## IrNiCa2I (No. 187)
DFT (r2SCAN) results
volume of the conventional unit cell: 124.7 Å³
number of formula units Z: 1

## W4CS (No. 119)
AM05 results
volume of the conventional unit cell (Z = 2): 164.9 Å³
volume per atom: 13.74 Å³

## AgNaH2O2 (No. 28)
SevenNet-0 (machine-learned potential) results
remark: doubtful: it relaxed to a cell whose proportions differ from the given one's by over 8%
volume of the conventional unit cell (12 atoms): 145.4 Å³
volume per atom: 12.12 Å³

## Ir6Sc2P (No. 225)
DFT (r2SCAN) results
volume of the conventional unit cell: 557.3 Å³
number of formula units Z: 4
volume per atom: 15.48 Å³

## Au2Sc (No. 139)
PET-OMAD-S (machine-learned potential) results
volume of the conventional unit cell (Z = 2): 106.8 Å³

## Hf2Mn3Ir (R-3m)
DFT (r2SCAN) results
volume of the conventional unit cell (hexagonal axes): 286.7 Å³
number of atoms in the cell: 18

## CdMgS2 (No. 115)
DFT (r2SCAN) results
volume of the conventional unit cell (4 atoms): 95.92 Å³

## Ti2CO2 (No. 119)
DFT (PBEsol) results
volume of the conventional unit cell (10 atoms): 126.1 Å³